{"compound": "BiCd₂O₆Sc", "space_group": "R3", "method": "SevenNet-0 (machine-learned potential)", "cell volume (hexagonal axes, Z = 3) [Å³]": 405.2, "volume per atom [Å³]": 13.51}
{"compound": "AuCu₂Y₂", "space_group": "P4/mbm", "method": "DFT-r2SCAN", "cell volume (10 atoms) [Å³]": 198.3}